Computed values

## lithium tetrachlorogallate (P21/c), n-type conduction
HSE06+SOC results
largest ratio of power factor to scattering time at room temperature: 3.2 ×10¹⁰ W/(m K² s)
largest ratio of power factor to scattering time at 600 K: 8.1 ×10¹⁰ W/(m K² s)
largest ratio of power factor to scattering time at 900 K: 13 ×10¹⁰ W/(m K² s)

## YOF (P21/c), electrons
HSE06+SOC results
peak τ-scaled power factor σS²/τ at 900 K under the constraint abs(S) ≥ 100 μV K⁻¹: 16 ×10¹⁰ W/(m K² s)

## Ba2Ag2TeSF2 (P4mm), electrons
HSE06+SOC results
largest ratio of power factor to scattering time at room temperature: 2.3 ×10¹⁰ W/(m K² s)
largest ratio of power factor to scattering time at 600 K: 6.2 ×10¹⁰ W/(m K² s)
largest ratio of power factor to scattering time at 900 K: 10 ×10¹⁰ W/(m K² s)

## marcasite-type RuP2 (Pnnm), holes
r²SCAN+SOC results
remark: The undoped crystal's own electrons and holes change the coefficient by 10 μV/K or more up to 10¹⁸ per cm³ at 600 K and up to 10¹⁹ at 900 K, and the second set's often at heavier doping and lower temperature too. Those values hang on the gap, and on giving electrons and holes the same relaxation time. r2SCAN usually makes a gap too narrow. HSE06 gives these bands a gap of 1.05 eV
peak τ-scaled power factor σS²/τ at room temperature under the constraint abs(S) ≥ 100 μV K⁻¹: 17 ×10¹⁰ W/(m K² s)